Calculated properties

VPd5P (space group P4/mmm) by DFT-r2SCAN -> CIE L* 82, a* coordinate in CIELAB color space -2, CIE 1976 b* coordinate 3, colour coordinate C* (CIELAB) 4